First-principles data

PBEsol+DMFT run on Pd5SbGe in P4/mmm finished: γel = 5.964 mJ/(mol K²)